{"formula": "tetragonal Mg-Nb-Pd compound Mg2NbPd3", "sg": "P4/mmm, no. 123", "case": "(110) facet, film thickness 6.2 Å", "xc": "SG4", "WF [eV]": 4.03}